First-principles data

compound; space group; case; theory; remark; result; measured
Ti4WN4; I4/m; -; r2SCAN; -; magnetic moment per atom 0.0 μB per atom; -
V12Al3As; Pmmm; -; r2SCAN; -; "Vzz at the As nucleus -1.26 ×10²¹ V/m²; EFG asymmetry (As) 0.03; size of the As NMR quadrupolar coupling CQ 9.49 MHz; frequency of the uppermost As NQR line 4.75 MHz"; -
LaRu2Si2N; I4/mmm; uniaxial strain ε = +1.5% along [110]; HSE06; without LO-TO splitting; highest Γ-point phonon frequency 990 cm^-1; -
CaAl2Si2-type BaCd2As2; P-3m1; -; r2SCAN + spin-orbit coupling; The undoped crystal's own electrons and holes change the coefficient by 10 μV/K or more up to 10¹⁹ per cm³ at 900 K, and the second set's often at heavier doping and lower temperature too. Those values hang on the gap, and on giving electrons and holes the same relaxation time. r2SCAN usually makes a gap too narrow. HSE06 gives these bands a gap of 0.88 eV; "Seebeck coefficient Sa of the undoped material at 600 K -413 μV/K; Seebeck coefficient Sa of the undoped material at 900 K -293 μV/K; thermopower S (undoped, c direction, 600 K) 656 μV/K; thermopower S (undoped, c direction, 900 K) 426 μV/K"; -
non-crystalline Ga40O60 (at.%); -; F dopant on an O site (F_{O}), site average; HSE06; "this method failed its lab check; a learned potential made the glass; only 2 of 6 sites gave a value"; effective correlation energy U_eff at q = 0 -1.10 eV; -
Cu4SiGeS6; P1; -; MS2; doubtful: it includes the strain energy of another functional's geometry; E_form -0.3 eV atom⁻¹; -
MgCoGa; Pmmm; -; r2SCAN; -; "interband contribution to ε2 at 3 eV 12; interband contribution to ε2 at 5 eV 7.2"; -
Ag6ZnAl2; C2/c; -; r2SCAN; -; "nearest-neighbour bond length d(Ag–Zn) 2.66 Å; nearest-neighbour bond length d(Ag–Al) 2.70 Å"; -
Zr2Nb2Ge3; C2/m; -; SevenNet-0 (machine-learned potential); -; atomic volume 18 Å³/atom; -
Sr10Au5Bi2Sb3; I4/mmm; temperature: 600, bands: hse06, carriers: electrons, doping: 19; AMSET without the carriers' screening of phonons (r2SCAN's bands fitted to HSE06's, with spin-orbit coupling); -; "POP share of the total electron scattering rate at 600 K (pure crystal) 87 %; intrinsic electron–polar-phonon scattering rate at 600 K 38.2 per ps; Seebeck coefficient calculated with AMSET at 600 K and an electron concentration of 10¹⁹ cm⁻³ -376 μV/K"; -
BaPd5Ag7; Imm2; -; r2SCAN; -; "⟨q_Bader⟩(Ba) 1.33 e; ⟨q_Bader⟩(Pd) -0.30 e; ⟨q_Bader⟩(Ag) 0.02 e"; -
α-aluminum(III) oxide; -; -; G0W0 from r2SCAN; -; "lowest direct Eg^QP (G0W0 from r2SCAN) 9.70 eV; lowest direct bandgap relative to the fundamental bandgap (one-shot GW from r2SCAN) 0.00 eV"; band gap 8.8 eV (α, direct)
SiIn; Amm2; -; r2SCAN; -; E_form 0.4 eV atom⁻¹; -
MgIn2HfO6; R3; uniaxial strain ε = -3% along [11-20]; EV93; -; theoretical minimum direct band gap 3.158 eV; -
tungsten tetraboride; P6_3/mmc; -; B3LYP; -; atomic volume 8 Å³/atom; -
HfTi5; P-62m; -; r2SCAN; -; ⟨q_Bader⟩(Hf) -0.91 e; -
wurtzite aluminium nitride; P6_3mc; Be dopant on an Al site adjacent to a Sc dopant on an Al site (Be_{Al}–Sc_{Al}); HSE06; -; "trap level Et − Ev (+/0) 0.05 eV; trap depth Ec − Et (+/0) 5.55 eV; trap level Et − Ev (0/−) 1.00 eV; trap depth Ec − Et (0/−) 4.60 eV"; -
Na3ScCl6; R3; -; PET-OMat-S (machine-learned potential); -; bulk modulus K 22 GPa; -
YMnFeO5; Pbam; -; r2SCAN+U; -; "effective density of states for holes at T = 300 K 2.6e+19 per cm³; valence-band separation Ev1 − Ev2 within the VBM spin channel 0.15 eV; energy separation between the spin-up and spin-down valence-band maxima 0.81 eV"; -
Sr(VO)2(PO4)2; Fdd2; -; r2SCAN+U; -; electron effective mass m* 2.80 m₀; -
NaCa2TcN4; Pmn2_1; -; r2SCAN; -; electron effective mass m* 2.10 m₀; -
ferric orthophosphate; Pbca; -; r2SCAN+U; -; valence-band separation Ev1 − Ev2 within the VBM spin channel 0.01 eV; -
CsTh2(PO4)3; C2/c; -; r2SCAN shifted to the HSE06 gap; -; "direct absorption onset at α = 1 μm⁻¹ 7.05 eV; theoretical onset energy in excess of the band gap Eg 0.15 eV; direct absorption onset at α = 10 μm⁻¹ 7.32 eV; coefficient of direct absorption for 589 nm light 0.00 per μm; ideal solar conversion efficiency of a 0.5 micron thick PV cell without phonon-assisted absorption 0.0 %"; -
ordered Hf0.5Zr0.5B2; Pmmm; -; r2SCAN; -; "⟨q_Bader⟩(Hf) 1.68 e; ⟨q_Bader⟩(Zr) 1.64 e; ⟨q_Bader⟩(B) -0.83 e"; -